Calculations on Al2CTe in R3m with r2SCAN yield a unit-cell volume (hexagonal axes) of 231.4 Å³ and a number of atoms in the cell of 12.

With PW91, we obtain for Si3As4 in P6_3/m a unit-cell volume (Z = 2) of 357.2 Å³.

With PBEsol, we obtain for W2TaB4 in Immm (remark: doubtful: it relaxed to a cell whose proportions differ from the given one's by over 8%) a unit-cell volume (14 atoms) of 136.4 Å³.

With r²SCAN+rVV10, we obtain for Sb2O5S in Aem2 a unit-cell volume of 940.2 Å³ and a number of atoms in the cell of 64.

Calculations on Zn2NCl in R3m with PET-OMat-S+D3(BJ) (machine-learned potential) yield a unit-cell volume (hexagonal axes, Z = 3) of 198.9 Å³.

With r²SCAN+rVV10, we obtain for KCl3 in Pa-3 a unit-cell volume (16 atoms) of 448.6 Å³.

With PBEsol, we obtain for W3S8O in Cmmm a unit-cell volume of 625.1 Å³, a number of formula units Z of 2 and a volume per atom of 26.04 Å³.

Calculations on CoNi2 in P-3m1 with r2SCAN yield a unit-cell volume (3 atoms) of 31.74 Å³ and a volume per atom of 10.58 Å³.

With SOGGA11, we obtain for Al3AuZr2 in R-3m a unit-cell volume (hexagonal axes, 18 atoms) of 323.7 Å³.

Calculations on GaTiMg2 in P4/mmm with PBEsol yield a unit-cell volume (Z = 1) of 70.09 Å³.

Calculations on FePrGe2O7 in P2_1/c with r²SCAN+U yield a unit-cell volume of 561.9 Å³ and a number of atoms in the cell of 44.

With PET-OMat-S (machine-learned potential), we obtain for TiZrO4 in P2_1/m a unit-cell volume (12 atoms) of 144.3 Å³ and a volume per atom of 12.03 Å³.